compound & space group & method & remark & result \\
\hline
Bi1 La3 Sb3 Y1 & Amm2 & r²SCAN & - & conventional cell volume 549.3 Å³; number of formula units Z 2 \\
O2 Sn1 Zn1 & R3m & PBE & - & unit-cell volume (hexagonal axes, Z = 3) 195.1 Å³; volume per atom 16.26 Å³ \\
Co3 Se1 Sn2 Te1 & R3m & PBEsol & - & volume of the unit cell (hexagonal axes, 21 atoms) 355.4 Å³ \\
Hf1 O6 Pb2 Zr1 & Amm2 & PBEsol & - & volume of the unit cell 286.6 Å³; number of formula units Z 2 \\
Nb2 Ta1 & C2/m & MACE-MPA-0 (machine-learned potential) & - & cell volume V (6 atoms) 109.8 Å³ \\
O6 Pb2 Sn1 Zr1 & P4/mmm & MACE-MPA-0 (machine-learned potential) & - & unit cell volume (Z = 1) 144.3 Å³; volume per atom 14.43 Å³ \\
La2 P1 Sb1 & P4/mmm & PBE & - & volume of the conventional unit cell 126.1 Å³; number of atoms in the cell 4 \\
Ti8Ru3Cu5 & P4mm & HSE06 & - & volume of the unit cell 231.2 Å³; number of atoms in the cell 16; volume per atom 14.45 Å³ \\
Hf5 N6 W1 & P4/mmm & PBEsol & - & volume of the unit cell 133.1 Å³; number of formula units Z 1 \\
NaAuIn2 & Cmcm & r²SCAN & - & cell volume V (Z = 4) 369.8 Å³ \\
Be2 Mg1 Te3 & Cmc2₁ & r²SCAN & - & unit cell volume 623.0 Å³; number of formula units Z 4 \\
cubic TiC & - & PBE & - & unit cell volume (8 atoms) 81.52 Å³ \\
S1 Sc1 Se1 Y1 & Cm & PET-OMat-S (machine-learned potential) & - & unit cell volume 505.4 Å³; number of formula units Z 6 \\
4H-SnS₂ & - & PBE+D3(BJ) & - & conventional cell volume (6 atoms) 134.9 Å³ \\
As4 Ba3 Si2 & C2/c & PET-OMat-S (machine-learned potential) & - & unit-cell volume (36 atoms) 1132 Å³ \\
Sn2 Zn1 & C2/m & PET-OMat-S (machine-learned potential) & doubtful: it relaxed to a cell whose proportions differ from the given one's by over 8% & cell volume V 147.3 Å³; number of formula units Z 2 \\
Ca4 Mn1 O8 Ti1 & P1̄ & r²SCAN+U & - & cell volume (Z = 1) 167.3 Å³ \\
As1 Ba1 Hf1 O8 P1 & Cm & PET-OMat-S (machine-learned potential) & - & volume of the conventional unit cell 384.2 Å³; number of formula units Z 2 \\
C1 N1 Nb1 Zr1 & R3m & PET-OMat-S (machine-learned potential) & - & cell volume (hexagonal axes) 142.5 Å³; number of formula units Z 3 \\
Fr9Bi2Sb & Immm & PBEsol & - & unit cell volume (Z = 2) 1219 Å³ \\
Pd2PtAu & P4/mmm & optB86b-vdW & - & cell volume V 62.49 Å³; number of atoms in the cell 4 \\
beta-Li₃N & - & r²SCAN & - & unit-cell volume 67.36 Å³; number of atoms in the cell 8; volume per atom 8.420 Å³ \\
Sr4ZnCdBi4 & Cm & HISS & - & unit-cell volume 697.5 Å³; number of formula units Z 2 \\
Cs1 Cu1 Hg1 S2 & P2/c & r²SCAN+rVV10 & - & cell volume V (10 atoms) 265.1 Å³; volume per atom 26.51 Å³ \\
K1 Mo4 S8 & P1̄ & r²SCAN & - & conventional cell volume (13 atoms) 299.3 Å³ \\
Al3 Ca1 Pt2 & C2/m & r²SCAN & - & conventional cell volume (24 atoms) 459.1 Å³ \\
Hf1 O2 & P4₂/nmc & r²SCAN & - & volume of the unit cell (Z = 2) 66.56 Å³; volume per atom 11.09 Å³ \\
AlB2-type VB2 & P6/mmm & r²SCAN & - & unit cell volume (3 atoms) 23.31 Å³ \\
Bi6 Ca3 Sr1 & C2 & r²SCAN & - & unit-cell volume 664.4 Å³; number of formula units Z 2 \\
Cr1 N5 Nb4 & I4/m & PBEsol & - & unit cell volume (20 atoms) 203.2 Å³ \\
LuIrAl & Pnma & r²SCAN & - & unit cell volume (12 atoms) 218.8 Å³; volume per atom 18.23 Å³ \\
Al1 Co1 Re1 Si1 & F4̄3m & r²SCAN & - & cell volume (16 atoms) 195.0 Å³; volume per atom 12.19 Å³ \\